Calculated properties

SiO₂ with the LAU topology at 335 K and 0.8 bar (Xe, single gas) was studied in VASP (rev-vdW-DF2), where its barrier through the crystal equals 10.6 RT and its log10 of the Henry constant in mmol/(g bar) equals 1.54.